First-principles data

Task: estimate the DFT-r2SCAN result for Ru2Si (space group Pnma).
Answer: superconducting gap parameter Δ 0.13 meV, London magnetic penetration depth 65 nm, coherence length 350 nm, γ (with electron-phonon mass enhancement) 7.2 mJ/(K² mol of formula units), density of states at the Fermi level for both spins 0.70 per eV per atom and plasma energy ħω_p 3.6 eV

Task: estimate the DFT-r2SCAN result for LaMgAg (space group P-62m).
Answer: superconducting gap parameter Δ 0.33 meV, superconducting gap spread 22 %, London magnetic penetration depth 81 nm, coherence length 120 nm, γ (with electron-phonon mass enhancement) 12 mJ/(K² mol of formula units) and density of states at the Fermi level for both spins 1.05 per eV per atom

Task: estimate the PBEsol with spin–orbit coupling result for NbTe3 (space group Cmcm).
Answer: superconducting gap parameter Δ 0.063 meV, London magnetic penetration depth 82 nm, coherence length 970 nm, γ (with electron-phonon mass enhancement) 6.3 mJ/(K² mol of formula units), density of states at the Fermi level for both spins 0.47 per eV per atom and plasma energy ħω_p 2.9 eV